Ca2AuCu in Fm-3m
functional: DFT (PBEsol)
lowest optical-branch frequency at the BZ center (negative for an imaginary mode): 59.47 cm-1
electron-phonon coupling constant λ: 0.398
mean free path of electrons at 300 K: 7.716 nm